Calculated properties

We ran r²SCAN with HSE06 band edges on a nitrogen-for-selenium substitution in Zn2SeS (P3m1) (under the most favorable growth conditions for the defect) and found that its E_form at the VBM (q = +1) is 3.25 eV, its E_form at the VBM (q = 0) is 2.62 eV and its E_form at the VBM (q = -1) is 2.75 eV.
When a sulfur vacancy defect in In2Ag2SeS3 (C2) (2b site (0, 0.25, 0.5), under growth conditions most favorable to the defect) is calculated with r²SCAN+rVV10 with HSE06 band edges (remark: further charges may be stable), the E_form at the VBM (q = +2) is 0.98 eV, the E_form at the VBM (q = 0) is 1.37 eV, the E_form at the VBM (q = -1) is 2.88 eV and the E_form at the VBM (q = -2) is 4.67 eV.
We ran r²SCAN with HSE06 band edges on V on Ga's site in Ga4As3P (P-43m) (in the growth that favours it most) and found that its E_form at the VBM (q = +2) is 2.50 eV, its E_form at the VBM (q = +1) is 1.95 eV, its E_form at the VBM (q = 0) is 1.69 eV, its E_form at the VBM (q = -1) is 2.96 eV and its E_form at the VBM (q = -2) is 5.09 eV.
We ran r²SCAN with HSE06 band edges on a lithium-for-beryllium substitution in Be2Si2AsP3 (C2) (under the most favorable growth conditions for the defect) and found that its E_form at the VBM (q = 0) is 1.94 eV and its E_form at the VBM (q = -1) is 2.00 eV.
We ran r²SCAN+rVV10 with HSE06 band edges on C on P's site in CdSnAsP (I212121) (in the growth that favours it most) and found that its E_form at the VBM (q = +1) is 3.65 eV, its E_form at the VBM (q = 0) is 3.13 eV and its E_form at the VBM (q = -1) is 3.15 eV.
When interstitial Li in ZrO2 (P42/nmc) (in the growth that favours it most) is calculated with r²SCAN with HSE06 band edges (remark: further charges may be stable), the E_form at the VBM (q = +1) is -3.12 eV and the E_form at the VBM (q = 0) is 2.36 eV.
When a selenium vacancy defect in CoPSe (Pbca) (under the most favorable growth conditions for the defect) is calculated with r²SCAN with HSE06 band edges, the E_form at the VBM (q = +2) is 1.82 eV, the E_form at the VBM (q = +1) is 2.32 eV, the E_form at the VBM (q = 0) is 2.96 eV and the E_form at the VBM (q = -3) is 7.54 eV.
When a silicon-for-aluminum substitution in Al2Mg2S5 (P-3m1) (under the most favorable growth conditions for the defect) is calculated with r²SCAN+rVV10 with HSE06 band edges, the E_form at the VBM (q = +1) is -0.23 eV, the E_form at the VBM (q = 0) is 1.77 eV and the E_form at the VBM (q = -1) is 3.39 eV.
When a molybdenum-for-technetium substitution in scheelite-type TcKO4 (under the most favorable growth conditions for the defect) is calculated with r²SCAN with HSE06 band edges (remark: further charges may be stable), the E_form at the VBM (q = 0) is 1.54 eV and the E_form at the VBM (q = -1) is 4.30 eV.
When an aluminum vacancy defect in YAM (Al2Y4O9) (lattice site 4e (0.22, 0.18, 0.63), growth environment where the defect forms most readily) is calculated with r²SCAN with HSE06 band edges (remark: further charges may be stable), the E_form at the VBM (q = -3) is 12.10 eV.
We ran r²SCAN with HSE06 band edges on a chlorine-for-oxygen substitution in Cd7MgO8 (P3m1) (1b site at fractional coordinates 1/3, 2/3, 0.89, optimal growth conditions for forming this defect) (remark: further charges may be stable; Its formation energy is below zero at every Fermi level, so either the crystal takes up this defect in bulk, or a competing phase that would limit it isn't listed) and found that its E_form at the VBM (q = +1) is -1.66 eV.
When O vacancy in LuY3O6 (C2) (site 4c at 0.14 0.38 0.26, in the growth that favours it most) is calculated with r²SCAN with HSE06 band edges, the E_form at the VBM (q = +2) is -6.59 eV, the E_form at the VBM (q = +1) is -3.59 eV, the E_form at the VBM (q = 0) is 0.53 eV, the E_form at the VBM (q = -1) is 5.86 eV and the E_form at the VBM (q = -2) is 11.70 eV.
When a carbon-for-nitrogen substitution in Hf2CuLaN4 (Cmcm) (4a position, fractional coordinates 0, 0, 0, equilibrated with the crystal's decomposition phases) is calculated with r²SCAN with HSE06 band edges (remark: further charges may be stable), the E_form at the VBM (q = -1) is 4.62 eV.
We ran r²SCAN with HSE06 band edges on an interstitial hydrogen atom in BN (F-43m) (under the most favorable growth conditions for the defect) and found that its E_form at the VBM (q = +1) is 2.02 eV, its E_form at the VBM (q = 0) is 6.18 eV and its E_form at the VBM (q = -1) is 10.08 eV.
When an yttrium-for-cadmium substitution in CdS (P63mc) (2b site at fractional coordinates 1/3, 2/3, 0.17, optimal growth conditions for forming this defect) is calculated with r²SCAN+rVV10 with HSE06 band edges, the E_form at the VBM (q = +1) is -0.83 eV and the E_form at the VBM (q = 0) is 1.31 eV.
When Mg on Zn's site in Mg3ZnO4 (Cm) (in the growth that favours it most) is calculated with r²SCAN with HSE06 band edges, the E_form at the VBM (q = 0) is 0.16 eV.